First-principles data

rhombohedral InSmSe2 (No. 166); r2SCAN+rVV10; cell volume (hexagonal axes, Z = 3): 349.2 Å³; volume per atom: 29.10 Å³
orthorhombic PdK2O2 (No. 71); PET-OMAD-S (machine-learned potential); cell volume (10 atoms): 159.1 Å³
CuTi3V2(PO4)6 (P1); r2SCAN+U; cell volume: 436.7 Å³; number of formula units Z: 1; volume per atom: 12.13 Å³
tetragonal Sn4CaLi2 (No. 139); r²SCAN; cell volume: 342.9 Å³; number of atoms in the cell: 14
orthorhombic ZnMg2STe2 (No. 44); MS2; cell volume (12 atoms): 336.5 Å³
monoclinic MgLiCl2Br (No. 11); PET-OMat-S (machine-learned potential); cell volume (10 atoms): 233.0 Å³
hexagonal Ga2Y (No. 191); GGA-PBEsol; cell volume: 60.63 Å³; number of formula units Z: 1
monoclinic TiTlPSe5 (No. 12); PET-OMAD-S (machine-learned potential); cell volume (Z = 4): 844.4 Å³
rhombohedral Cu2Mn3O5 (No. 166); MACE-MPA-0 (machine-learned potential); cell volume (hexagonal axes, Z = 3): 319.6 Å³; volume per atom: 10.65 Å³
hexagonal Co3GdB2 (No. 191); LDA+U; cell volume (6 atoms): 62.34 Å³; volume per atom: 10.39 Å³
ilmenite-type cadmium metastannate; GGA-PBEsol; cell volume (hexagonal axes): 389.3 Å³; number of atoms in the cell: 30; volume per atom: 12.98 Å³
monoclinic ordered Hg0.75Mg0.25S0.25Se0.75 (No. 6); HISS; cell volume: 217.9 Å³; number of atoms in the cell: 8; volume per atom: 27.24 Å³
trigonal Ni4Co5Pt (No. 156); r²SCAN; cell volume: 113.3 Å³; number of atoms in the cell: 10
hexagonal SnGaMn6 (No. 187); GGA-PBEsol; cell volume (Z = 1): 98.83 Å³; volume per atom: 12.35 Å³
tetragonal calcium selenogallate (CaGa2Se4) (No. 111); r2SCAN+D3(BJ); cell volume: 199.2 Å³; number of formula units Z: 1
Tl3AlGa2Se5Te (Cm); SevenNet-0+D3(BJ) (machine-learned potential); cell volume (Z = 2): 680.9 Å³
ScCdPt2In2 (P-4m2); r²SCAN; cell volume (Z = 1): 131.1 Å³
ScCu3Al2 (P6/mmm); r²SCAN; cell volume: 88.68 Å³; number of atoms in the cell: 6; volume per atom: 14.78 Å³
rhombohedral Rh2Ba2Si (No. 166); r²SCAN; cell volume (hexagonal axes): 454.0 Å³; number of formula units Z: 3; volume per atom: 30.27 Å³
Bi2O3 (R-3c); SCAN+rVV10; cell volume (hexagonal axes, Z = 6): 473.8 Å³
half-Heusler TiNiGe (F-43m); MACE-MPA-0+D3(BJ) (machine-learned potential); cell volume (Z = 4): 175.2 Å³
cubic RuScNa2O6 (No. 225); MACE-MPA-0 (machine-learned potential); cell volume (40 atoms): 501.3 Å³
PdNiAuIn (P-1); SevenNet-0 (machine-learned potential) (remark: doubtful: it relaxed to a cell whose proportions differ from the given one's by over 8%); cell volume: 64.35 Å³; number of formula units Z: 1
trigonal ZnCdMgO3 (No. 156); GGA-PBEsol; cell volume: 64.08 Å³; number of atoms in the cell: 6